Calculated properties

crystal, symmetry, system, functional, remark, result
Hf2 N2 O1, P1, -, the Bethe-Salpeter equation (on r2SCAN's bands), -, BSE-calculated electron–hole binding energy of the lowest-lying spin-singlet exciton 0.184 eV; splitting between the lowest singlet and the first non-dark singlet 0.000 meV
Fe1 Mo1 V2, P4/mmm, -, DFT (r2SCAN), -, μ_V -0.95 μB; μ_Mo 0.47 μB; μ_Fe 2.43 μB
FeCo3, P-1, -, DFT (r2SCAN), -, elastic stiffness constant C24 -22.9 GPa; elastic stiffness constant C25 -11.2 GPa; elastic stiffness constant C26 -39.1 GPa; elastic stiffness constant C34 31.5 GPa; elastic stiffness constant C35 -31.1 GPa; elastic stiffness constant C36 13.2 GPa
Al1 Lu1 O6 Sc2, R-3, -, PET-OMat-S (machine-learned potential), without LO-TO splitting, maximum zone-center phonon frequency (no LO-TO splitting) 643 1/cm
C3 In3 Sc4 Ta2, C2/c, -, DFT (r2SCAN), -, occupation n_3d per Sc atom 1.8; EF-referenced center of mass of the occupied Sc 3d partial DOS -2.14 eV; occupation n_5d per Ta atom 3.8; EF-referenced center of mass of the occupied Ta 5d partial DOS -2.85 eV; occupation n_5s per In atom 1.2; EF-referenced center of mass of the occupied In 5s partial DOS -5.30 eV
As3 In4 N1, P3m1, at 3 GPa, DFT-PBEsol, -, lowest zone-center optical phonon frequency (negative if imaginary) 26.50 1/cm
Cs3 P2 S8 Sm1(101) slab, P21/c, "top layer Cs (out of CsS), then a half-occupied layer of S, S, S (out of CsS), CsS, 2 P (out of CsP2S), CsS (out of CsP2S), Sm, 2 S, Cs (out of CsS), 2 S, a half-occupied layer of S, S, S (out of CsS) and 2 S", r2SCAN+rVV10, -, surface formation energy 0.24 J m⁻²
Bi4 Ni1 Pt1, P2/m, -, r2SCAN+rVV10, -, density of states at the Fermi energy 0.48 per eV per atom